DFT results

## Rb3PbZn2F9 (P-3m1, No. 164)
r²SCAN results
principal component of the electric field gradient at the lead site: -6.94 ×10²¹ V/m²
Pb quadrupolar asymmetry parameter ηQ: 0.00
principal component of the electric field gradient at the zinc site: 0.41 ×10²¹ V/m²
Zn quadrupolar asymmetry parameter ηQ: 0.00
magnitude of the Zn quadrupole coupling constant: 1.22 MHz
highest ν_NQR(Zn): 0.367 MHz

## Sc2PdIn (P4/mmm, No. 123)
r²SCAN results
principal component of the electric field gradient at the scandium site: 0.50 ×10²¹ V/m²
Sc quadrupolar asymmetry parameter ηQ: 0.00
magnitude of the Sc quadrupole coupling constant: 2.67 MHz
highest ν_NQR(Sc): 0.572 MHz
principal component of the electric field gradient at the palladium site: 1.72 ×10²¹ V/m²
Pd quadrupolar asymmetry parameter ηQ: 0.00